DFT results

formula  space group  case  functional  electronic density of states near the Fermi level (within about 0.2 eV) [states/eV per atom]
tetragonal Nb8Mo  I4/mmm  (100) face, 9.8 Å film  BEEF-vdW  1.190